{"compound": "Na2Ca3NpS6", "space_group": "C2/m", "method": "DFT-r2SCAN", "energy separation to the next valence band of the same spin [eV]": 0.01}
{"compound": "Na2AcPuO6", "space_group": "P21/c", "method": "DFT-r2SCAN", "energy separation to the next valence band of the same spin [eV]": 0.00}
{"compound": "AlCrS3", "space_group": "Pnma", "method": "DFT-r2SCAN", "energy separation to the next valence band of the same spin [eV]": 0.08}
{"compound": "PtAu(SO4)2", "space_group": "C2/m", "method": "DFT-r2SCAN", "energy separation to the next valence band of the same spin [eV]": 0.02}
{"compound": "AgNiCoF6", "space_group": "C2/c", "method": "r2SCAN+U", "energy separation to the next valence band of the same spin [eV]": 0.00}
{"compound": "Sr4TiMo3O12", "space_group": "P2/m", "method": "r2SCAN+U", "energy separation to the next valence band of the same spin [eV]": 0.00}
{"compound": "MnSe2O5", "space_group": "Pbcn", "method": "r2SCAN+U", "energy separation to the next valence band of the same spin [eV]": 0.11}
{"compound": "RbSr2CoO4", "space_group": "Cmcm", "method": "r2SCAN+U", "energy separation to the next valence band of the same spin [eV]": 0.00}
{"compound": "Li4Np3S8", "space_group": "R-3m", "method": "DFT-r2SCAN", "energy separation to the next valence band of the same spin [eV]": 0.00}
{"compound": "Na2FeF6", "space_group": "I4/mmm", "method": "r2SCAN+U", "energy separation to the next valence band of the same spin [eV]": 1.62, "energy distance to the opposite-spin VBM [eV]": 1.43}
{"compound": "Mn3VBr8", "space_group": "R-3m", "method": "r2SCAN+U+rVV10", "energy separation to the next valence band of the same spin [eV]": 0.00}
{"compound": "CoRuF6", "space_group": "R-3", "method": "r2SCAN+U", "energy separation to the next valence band of the same spin [eV]": 0.53}
{"compound": "Rb3UCl6", "space_group": "P21/c", "method": "r2SCAN+U", "energy separation to the next valence band of the same spin [eV]": 0.00}
{"compound": "Cs2CrVBr6", "space_group": "C2/m", "method": "r2SCAN+U+rVV10", "energy separation to the next valence band of the same spin [eV]": 0.28}
{"compound": "HfVF6", "space_group": "C2/m", "method": "r2SCAN+U", "energy separation to the next valence band of the same spin [eV]": 0.00}
{"compound": "Ra2PtPuO6", "space_group": "Fm-3m", "method": "DFT-r2SCAN", "energy separation to the next valence band of the same spin [eV]": 0.00}
{"compound": "KCeP4O12", "space_group": "P21/c", "method": "r2SCAN+U", "energy separation to the next valence band of the same spin [eV]": 0.00, "energy distance to the opposite-spin VBM [eV]": 2.80}
{"compound": "Li2MnP4O12", "space_group": "Pnma", "method": "r2SCAN+U", "energy separation to the next valence band of the same spin [eV]": 0.00}
{"compound": "RbFeCl4", "space_group": "Pnma", "method": "r2SCAN+U+rVV10", "energy separation to the next valence band of the same spin [eV]": 0.00}
{"compound": "WP4O12", "space_group": "C2/c", "method": "r2SCAN+U", "energy separation to the next valence band of the same spin [eV]": 0.00}
{"compound": "K2MnZr2Te6", "space_group": "C2/m", "method": "r2SCAN+rVV10", "energy separation to the next valence band of the same spin [eV]": 0.00}
{"compound": "LiBiUS4", "space_group": "Imma", "method": "r2SCAN+rVV10", "energy separation to the next valence band of the same spin [eV]": 0.05}
{"compound": "RbMn2PuCl8", "space_group": "R32", "method": "r2SCAN+U+rVV10", "energy separation to the next valence band of the same spin [eV]": 0.23, "energy distance to the opposite-spin VBM [eV]": 1.49}
{"compound": "CaNiOTe", "space_group": "P21/m", "method": "DFT-r2SCAN", "energy separation to the next valence band of the same spin [eV]": 0.39}
{"compound": "Sr2YFeO5", "space_group": "Cmc21", "method": "r2SCAN+U", "energy separation to the next valence band of the same spin [eV]": 0.05}
{"compound": "BaCo3(P2O7)2", "space_group": "P21/c", "method": "r2SCAN+U", "energy separation to the next valence band of the same spin [eV]": 0.03}
{"compound": "double perovskite Gd2MgTiO6", "method": "DFT-r2SCAN", "energy separation to the next valence band of the same spin [eV]": 0.00}
{"compound": "Zn2AlCr3S8", "space_group": "R-3m", "method": "DFT-r2SCAN", "energy separation to the next valence band of the same spin [eV]": 0.00}
{"compound": "KBe2VF8", "space_group": "R-3", "method": "r2SCAN+U", "energy separation to the next valence band of the same spin [eV]": 0.00, "energy distance to the opposite-spin VBM [eV]": 2.19}
{"compound": "LiPuSn2Se4", "space_group": "P2/m", "method": "r2SCAN+rVV10", "energy separation to the next valence band of the same spin [eV]": 0.27}
{"compound": "NaAl2WO6", "space_group": "C2/c", "method": "r2SCAN+U", "energy separation to the next valence band of the same spin [eV]": 0.00}
{"compound": "Rb3Mn2Cl4F3", "space_group": "Imm2", "method": "r2SCAN+U", "energy separation to the next valence band of the same spin [eV]": 0.00}